## PdAl$_2$ (space group #225)
DFT (PBEsol) results
net moment: 0.00 μB per formula unit

## BaHfSeS$_2$ (space group #62)
DFT (r2SCAN) results
net moment: 0.00 μB per formula unit

## Sc$_4$Hf$_9$S$_{24}$ (space group #12)
r²SCAN+rVV10 results
net moment: 0.00 μB per formula unit

## Au$_3$CoIn$_2$ (space group #156)
hybrid DFT (HSE06) results
remark: another spin order may be lower
net moment: 1.79 μB per formula unit